DFT results

- Ba2Hf7O16 (R-3): r2SCAN calculated band gap 4.6 eV
- C16H12Br2CuN2O2 (No. 2): HSE06 calculated band gap 2.8 eV
- ordered Cd0.75Zn0.25Se (No. 8): evGW0@r²SCAN calculated band gap 1.8 eV
- CuGe2P3 (No. 44): HSE06 with spin-orbit coupling calculated band gap 0.3 eV; vs lab value: CuGe2P3 (phase not stated): band gap = 0.9 eV (298 K)
- Mg5Si3Sr2 (No. 99): HSE06 calculated band gap 0.0 eV
- AuBiO3 (No. 63): HSE06 calculated band gap 0.8 eV
- CuInMgPt (No. 216), (110) surface, 4.5 Å thick film: HSEsol calculated band gap 0.0 eV
- CoFe4Ga (No. 123): r2SCAN calculated band gap 0.0 eV
- fluorite-type SrCl2 (Fm-3m), +1.2% biaxial strain in the (111) plane: evGW0@r²SCAN calculated band gap 8.0 eV; vs lab value: unstrained SrCl2 (Fm-3m): band gap = 7.5 eV
- CrS6Sc3 (No. 148): r2SCAN calculated band gap 1.1 eV
- ordered Y3Sc0.5In0.5N4 (No. 10), +1.6% axial strain in the [100] direction: GW (G₀W₀@PBEsol) calculated band gap 1.1 eV
- InNp2Rh2 (No. 127): PBEsol calculated band gap 0.0 eV